r²SCAN+rVV10 predicts that Na4LiPa3Se8 (sodium lithium protactinium selenide) (R-3m) has a mean atomic volume of 25.4 Å³ per atom.
r²SCAN+U gives BiFeTaO6 (P42nm) a V_zz(Ta) of -11.2 ×10²¹ V/m², an EFG asymmetry (Ta) of 0.87, a Ta NQCC (absolute value) of 860 MHz and a highest-frequency Ta NQR line of 169 MHz.